Simulation summary

Compound; Symmetry; Functional; Remark; Magnetic moment [μB/formula unit]
YNiNbO5; Pc; r²SCAN+U; -; 0.00
tetragonal Pb2ZrRuO6; #123; HSE; another spin order may be lower; 2.08
KRb3Ni2O4; Amm2; HSE; another spin order may be lower; 4.0
1T-Ta2CS2; P-3m1; r²SCAN+rVV10; -; 0.00
monoclinic Sc2Hf2GeSe8; #12; r²SCAN; -; 0.00
monoclinic CaHf2S4; #10; r²SCAN; -; 0.00
orthorhombic Co2Ni3Al3; #38; SOGGA11; another spin order may be lower; 0.96
rhombohedral Na2CrMoS4; #166; r²SCAN; -; 6.0
TaW17TcS35; Cm; r²SCAN+rVV10; -; 0.00
triclinic KC3O5N4H; #2; r²SCAN; -; 0.00
orthorhombic K2NaInP2; #72; r²SCAN+rVV10; -; 0.00
hexagonal LiTcRu2Rh2; #187; r²SCAN; -; 0.00
triclinic Na5Sn6; #1; r²SCAN; -; 0.00
KLi2P2; I4/mmm; r²SCAN; -; 0.00
half-Heusler MgCuBi; -; GGA-PBE; -; 0.00
hexagonal SrMnGe3; #194; r²SCAN; -; 2.63
rhombohedral BiXeI3; #160; r²SCAN+rVV10; -; 0.00
tetragonal LiIn2Bi; #123; r²SCAN; -; 0.00
monoclinic CuC6N4H6; #14; r²SCAN+rVV10; -; 0.00
orthorhombic Pb3ZrTiRuO9; #38; WC; another spin order may be lower; 1.93
monoclinic MnVCo6Ga4; #12; BLYP; another spin order may be lower; 6.22
orthorhombic Cu2InSe2S; #36; r²SCAN; -; 0.00
tetragonal RbVHSe; #123; r²SCAN+rVV10; -; 0.00
cubic HgIn; #221; GGA-PBEsol; -; 0.00